Task: estimate the DFT (r2SCAN) result for 99Ru Mössbauer spectroscopy of Ru4Sc11 in Fm-3m.
Answer: mean isomer shift against Ru metal 0.14 mm/s

Q: What does DFT (r2SCAN) give for the 99Ru Mössbauer spectrum of CeRuAl in Pnma?
A: The mean isomer shift against Ru metal is 0.06 mm/s.